When Rb₂Tl₂PbCl₆ (#12) is calculated with r2SCAN + SOC, the valence-band spin splitting is 0.00 meV, the VB spin-splitting coefficient α is 0.00 eV Å, the spin splitting of the conduction band is 0.00 meV and the linear spin-splitting coefficient of the conduction band is 0.00 eV Å. When Na₃Sc₂RhO₆ (#12) is calculated with r2SCAN + SOC, the valence-band spin splitting is 0.00 meV, the VB spin-splitting coefficient α is 0.00 eV Å, the spin splitting of the conduction band is 0.00 meV and the linear spin-splitting coefficient of the conduction band is 0.00 eV Å. When RbBO₂ (rubidium metaborate) (#167) is calculated with r2SCAN + SOC, the valence-band spin splitting is 0.00 meV, the VB spin-splitting coefficient α is 0.00 eV Å, the spin splitting of the conduction band is 0.00 meV and the linear spin-splitting coefficient of the conduction band is 0.00 eV Å. When C₈H₆N₂O (#14) is calculated with r2SCAN + SOC, the valence-band spin splitting is 0.00 meV, the VB spin-splitting coefficient α is 0.00 eV Å, the spin splitting of the conduction band is 0.00 meV and the linear spin-splitting coefficient of the conduction band is 0.00 eV Å.